Calculated properties

GaAs/Al0.75In0.25P interface, coherently strained to (110)-oriented AlAs0.8125P0.1875 | HSE06 with spin–orbit coupling | electron barrier from the first layer into the second: -0.055 eV | hole barrier from the first layer into the second: 0.894 eV | theoretical first layer's gap: 1.340 eV | theoretical second layer's gap: 2.179 eV
Ba2Nb5O9(001)/Al5C3N(0001) interface | r²SCAN+rVV10 with HSE06 band edges (remark: this method failed a lab check: a barrier's change between two metals on one substrate) | electron barrier: 1.16 eV | hole barrier: 1.14 eV
ordered Ba0.5Ca0.5S (R-3m), evaluated at temperature T = 600 K | r²SCAN+rVV10 | median free path (heat carriers): 13 nm | median speed (heat carriers): 2.4 km/s | median lifetime (heat carriers): 5.4 ps
Mg4NiZn3 (P4/mmm) | r2SCAN (remark: metallic, and in good metals electrons carry most of the heat) | bulk over shear modulus: 1.95 | longitudinal sound speed: 4.97 km/s | transverse sound speed: 2.74 km/s | mean sound speed: 3.06 km/s | Debye temperature: 359 K | minimum lattice thermal conductivity: 0.90 W/(m K)
K3CeP2S8 (P21/c) | HSEsol | largest spin moment on one atom: 0.975 μB
CaLaPd5P2 (P4/mmm) | r2SCAN | electrons per atom (filled shells, La 5d): 2.1 | band centre from the Fermi level (filled shells, La 5d): -3.48 eV | electrons per atom (filled shells, La 4f): 0.2 | band centre from the Fermi level (filled shells, La 4f): -2.77 eV | electrons per atom (filled shells, Pd 4d): 9.4 | band centre from the Fermi level (filled shells, Pd 4d): -3.25 eV
Al2 Pt1 Ti1 (P4/mmm) | PBEsol | volume: 14.8 Å³/atom
Br7 Se1 Ti3 (P3) | r²SCAN+U+rVV10 | field gradient Vzz (Ti): 6.94 ×10²¹ V/m² | field gradient's asymmetry (Ti): 0.35 | quadrupole coupling size (Ti): 41.4 MHz | highest NQR line (Ti): 8.76 MHz | field gradient Vzz (Se): -2.47 ×10²¹ V/m² | field gradient's asymmetry (Se): 0.00
Br6 Cs2 Cu1 Pu1 (C2/m) | r²SCAN+U | energy above hull: 16 meV/atom | density: 4.83 g/cm³
Ca2 Ga1 Zn2 (C2/m) | r2SCAN | width of hyperbolic range: 0.00 eV | mean interband ε2 from 800 to 2500 nm: 34
Mg1 Mn1 Te2 (R3m) | r²SCAN+rVV10 | electron effective mass: 2.10 m_e
Sc2Se3 (P21/m) | r²SCAN+D3(BJ)-ATM | static dielectric constant: 17.0